Crystal & Functional & Remark & Result \\
\hline
silver(110)/zirconium disulfide monolayer contact & r²SCAN+rVV10 & - & unrelaxed work of separation 0.934 J/m²; spacing 2.282 Å; work function of the contact 4.148 eV; change of vacuum level on adding the sheet 1.084 eV \\
monolayer SnSe2 on Al(111) & r²SCAN+rVV10 & the sheet didn't stay whole & unrelaxed work of separation 4.010 J/m²; spacing 2.001 Å; work function of the contact 4.134 eV; change of vacuum level on adding the sheet 1.490 eV \\
monolayer phosphorene on Ti2CCl2 & r²SCAN+rVV10 & - & unrelaxed work of separation 0.260 J/m²; spacing 3.45 Å; work function of the contact 4.65 eV; change of vacuum level on adding the sheet 0.0873 eV \\
tantalum carbide (100)/germanium monosulfide monolayer contact & r²SCAN+rVV10 & - & unrelaxed work of separation 0.899 J/m²; spacing 2.804 Å; work function of the contact 3.608 eV; change of vacuum level on adding the sheet 0.185 eV \\
copper(100)/indium monoselenide monolayer contact & r²SCAN+rVV10 & - & unrelaxed work of separation 0.861 J/m²; spacing 2.28 Å; work function of the contact 4.63 eV \\
monolayer SnS on W(110) & r²SCAN+rVV10 & the sheet didn't stay whole & unrelaxed work of separation 3.881 J/m²; work function of the contact 5.094 eV; change of vacuum level on adding the sheet -0.693 eV \\
monolayer TiS3 on Nb2CS2 & r²SCAN+rVV10 & - & unrelaxed work of separation 0.307 J/m²; spacing 3.41 Å; work function of the contact 5.78 eV; change of vacuum level on adding the sheet -0.218 eV \\
zinc(0001)/MoSi2N4 monolayer contact & r²SCAN+rVV10 & - & unrelaxed work of separation 0.362 J/m²; spacing 3.407 Å; work function of the contact 4.187 eV; change of vacuum level on adding the sheet -0.353 eV \\